Computed values

Zn₂Co₂Ge in P-3m1 was studied in PBEsol, where its formation energy equals -0.11 eV per atom.

Measurements on CaZrO3 (Pnma) find a formation enthalpy of -1766.9 kJ/mol (298 K). Within BEEF-vdW, with its ensemble's spread, cubic CaZrO3 in Pm-3m is found to have a formation energy of -3.17 eV per atom.

Zn₄PdLa₂Ge₃ in P-4m2 was studied in r2SCAN, where its formation energy equals -0.60 eV per atom.

Within optB88-vdW, MgCa₄Te₅ in R-3m (remark: doubtful: it includes the strain energy of another functional's geometry) is found to have a formation energy of -1.57 eV per atom.

tantalum diarsenide (TaAs₂) in C2/m was studied in PET-OMat-S+D3(BJ) (machine-learned potential), where its formation energy equals -0.47 eV per atom.

Within r2SCAN, Sn₄AgSc₂ in I4/mmm is found to have a formation energy of -0.33 eV per atom.

Within SevenNet-l3i5 (machine-learned potential), Ti₂Hf₂CN₃ in P3m1 is found to have a formation energy of -1.44 eV per atom.

ScNa₂SbS₄ in P2/m was studied in HSE06 (remark: doubtful: it includes the strain energy of another functional's geometry), where its formation energy equals -1.29 eV per atom.